Computed values

PBEsol+DMFT at 600 K run on NbRu2O6 [P42/mnm, no. 136], double counting: following, kelvin: 600 finished: magnetic ions' share of the states at the poorer edge of the gap by DMFT, taken as 0 if there is no gap or a wide band sets it = 0.0 %
PBEsol+DMFT at 600 K run on FeB2O4 [P-1, no. 2], double counting: following, kelvin: 600 finished: magnetic ions' share of the states at the poorer edge of the gap by DMFT, taken as 0 if there is no gap or a wide band sets it = 95 %
PBEsol+DMFT at 600 K with a fixed double counting run on L21 FeRu2Si, double counting: fixed, kelvin: 600 finished: magnetic ions' share of the states at the poorer edge of the gap by DMFT, taken as 0 if there is no gap or a wide band sets it = 0.0 %
PBEsol+DMFT at 600 K run on Mn2PbO3 [C2/c, no. 15], double counting: following, kelvin: 600 finished: magnetic ions' share of the states at the poorer edge of the gap by DMFT, taken as 0 if there is no gap or a wide band sets it = 5 %, mean lasting moment of the Mn atoms by DMFT = 4.8 μB
PBEsol+DMFT at 600 K with a fixed double counting run on Bi2MnTi4Mg [I4/mcm, no. 140], double counting: fixed, kelvin: 600 finished: magnetic ions' share of the states at the poorer edge of the gap by DMFT, taken as 0 if there is no gap or a wide band sets it = 0.0 %
PBEsol+DMFT at 600 K with J = 0 eV and a fixed double counting run on Ga4Ni3Co7 [R3, no. 146], j: 0.0, double counting: fixed, kelvin: 600 finished: magnetic ions' share of the states at the poorer edge of the gap by DMFT, taken as 0 if there is no gap or a wide band sets it = 0.0 %
PBEsol+DMFT at 600 K run on TcCu2Cl6 [R-3, no. 148], double counting: following, kelvin: 600 finished: magnetic ions' share of the states at the poorer edge of the gap by DMFT, taken as 0 if there is no gap or a wide band sets it = 3 %
PBEsol+DMFT at 600 K with a fixed double counting run on Ga5CoY [P4/mmm, no. 123], double counting: fixed, kelvin: 600 finished: magnetic ions' share of the states at the poorer edge of the gap by DMFT, taken as 0 if there is no gap or a wide band sets it = 0.0 %
PBEsol+DMFT at 600 K with a fixed double counting run on Ac2CuNiO6 [Fm-3m], double counting: fixed, kelvin: 600 finished: magnetic ions' share of the states at the poorer edge of the gap by DMFT, taken as 0 if there is no gap or a wide band sets it = 0.0 %
PBEsol+DMFT at 600 K with a fixed double counting run on Al9Mn8Si7 [P4mm, no. 99] finished: magnetic ions' share of the states at the poorer edge of the gap by DMFT, taken as 0 if there is no gap or a wide band sets it = 0.0 %, mean lasting moment of the Mn atoms by DMFT = 0.2 μB
PBEsol+DMFT at 600 K with J = 0.44 eV and a fixed double counting run on fcc CoH, j: 0.44, double counting: fixed, kelvin: 600 finished: magnetic ions' share of the states at the poorer edge of the gap by DMFT, taken as 0 if there is no gap or a wide band sets it = 0.0 %
PBEsol+DMFT at 600 K with a fixed double counting run on Ni2H [P-3m1], double counting: fixed, kelvin: 600 finished: magnetic ions' share of the states at the poorer edge of the gap by DMFT, taken as 0 if there is no gap or a wide band sets it = 0.0 %
PBEsol+DMFT at 600 K run on MnBeCl4 [Cmcm, no. 63], double counting: following, kelvin: 600 finished: magnetic ions' share of the states at the poorer edge of the gap by DMFT, taken as 0 if there is no gap or a wide band sets it = 48 %, mean lasting moment of the Mn atoms by DMFT = 4.9 μB
PBEsol+DMFT at 600 K with a fixed double counting run on Co4Mn4N [I4/mmm, no. 139], double counting: fixed, kelvin: 600 finished: magnetic ions' share of the states at the poorer edge of the gap by DMFT, taken as 0 if there is no gap or a wide band sets it = 0.0 %
PBEsol+DMFT at 600 K with U = 4.4 eV run on SnCrCs2Cl6 [I4/mmm, no. 139], u: 4.4, double counting: following, kelvin: 600 finished: magnetic ions' share of the states at the poorer edge of the gap by DMFT, taken as 0 if there is no gap or a wide band sets it = 67 %
PBEsol+DMFT at 600 K run on Mn3SiN4 [I-42m], double counting: following, kelvin: 600 finished: magnetic ions' share of the states at the poorer edge of the gap by DMFT, taken as 0 if there is no gap or a wide band sets it = 0.0 %
PBEsol+DMFT at 600 K with a fixed double counting run on ThMnCoP2 [I4/mmm], double counting: fixed, kelvin: 600 finished: magnetic ions' share of the states at the poorer edge of the gap by DMFT, taken as 0 if there is no gap or a wide band sets it = 0.0 %
PBEsol+DMFT at 600 K run on Mn13Lu2O16 [C2/m, no. 12], double counting: following, kelvin: 600 finished: magnetic ions' share of the states at the poorer edge of the gap by DMFT, taken as 0 if there is no gap or a wide band sets it = 0.0 %, mean lasting moment of the Mn atoms by DMFT = 4.8 μB
PBEsol+DMFT at 600 K with a fixed double counting run on Sn5Ti6 [P63/mmc, no. 194], double counting: fixed, kelvin: 600 finished: magnetic ions' share of the states at the poorer edge of the gap by DMFT, taken as 0 if there is no gap or a wide band sets it = 0.0 %
PBEsol+DMFT at 600 K with a fixed double counting run on hexagonal FeMnP, double counting: fixed, kelvin: 600 finished: magnetic ions' share of the states at the poorer edge of the gap by DMFT, taken as 0 if there is no gap or a wide band sets it = 0.0 %
PBEsol+DMFT at 600 K with a fixed double counting run on Co2Fe3Th [P6/mmm, no. 191], double counting: fixed, kelvin: 600 finished: magnetic ions' share of the states at the poorer edge of the gap by DMFT, taken as 0 if there is no gap or a wide band sets it = 0.0 %
PBEsol+DMFT at 600 K run on Co2SiO4 [Fd-3m], kelvin: 600 finished: magnetic ions' share of the states at the poorer edge of the gap by DMFT, taken as 0 if there is no gap or a wide band sets it = 93 %, mean lasting moment of the Co atoms by DMFT = 2.9 μB
PBEsol+DMFT at 600 K with a fixed double counting run on FeBa2O4 [Cmce, no. 64], double counting: fixed, kelvin: 600 finished: magnetic ions' share of the states at the poorer edge of the gap by DMFT, taken as 0 if there is no gap or a wide band sets it = 0.0 %
PBEsol+DMFT at 600 K run on MoNaO3 [R-3, no. 148], double counting: following, kelvin: 600 finished: magnetic ions' share of the states at the poorer edge of the gap by DMFT, taken as 0 if there is no gap or a wide band sets it = 0.0 %
PBEsol+DMFT at 600 K with a fixed double counting run on Co2Ni5Si [I4/mmm], double counting: fixed, kelvin: 600 finished: magnetic ions' share of the states at the poorer edge of the gap by DMFT, taken as 0 if there is no gap or a wide band sets it = 0.0 %, mean lasting moment of the Co atoms by DMFT = 1.1 μB
PBEsol+DMFT at 600 K with a fixed double counting run on Co2BeSi [Fm-3m], double counting: fixed, kelvin: 600 finished: magnetic ions' share of the states at the poorer edge of the gap by DMFT, taken as 0 if there is no gap or a wide band sets it = 0.0 %
PBEsol+DMFT at 600 K run on low-temperature 2H-MnBaO3, double counting: following, kelvin: 600 finished: magnetic ions' share of the states at the poorer edge of the gap by DMFT, taken as 0 if there is no gap or a wide band sets it = 58 %
PBEsol+DMFT at 600 K run on B2 ZnMn, double counting: following, kelvin: 600 finished: magnetic ions' share of the states at the poorer edge of the gap by DMFT, taken as 0 if there is no gap or a wide band sets it = 0.0 %
PBEsol+DMFT at 600 K with J = 0.4 eV run on O'3-NaNiO2 [C2/m], j: 0.4, double counting: following, kelvin: 600 finished: magnetic ions' share of the states at the poorer edge of the gap by DMFT, taken as 0 if there is no gap or a wide band sets it = 56 %
PBEsol+DMFT at 600 K with a fixed double counting run on KTiAs [P4/nmm], double counting: fixed, kelvin: 600 finished: magnetic ions' share of the states at the poorer edge of the gap by DMFT, taken as 0 if there is no gap or a wide band sets it = 0.0 %
PBEsol+DMFT at 600 K run on Li3MoBr6 [P-62m], double counting: following, kelvin: 600 finished: magnetic ions' share of the states at the poorer edge of the gap by DMFT, taken as 0 if there is no gap or a wide band sets it = 73 %
PBEsol+DMFT at 600 K with a fixed double counting run on MnVP [Pnma, no. 62], double counting: fixed, kelvin: 600 finished: magnetic ions' share of the states at the poorer edge of the gap by DMFT, taken as 0 if there is no gap or a wide band sets it = 0.0 %, mean lasting moment of the Mn atoms by DMFT = 1.2 μB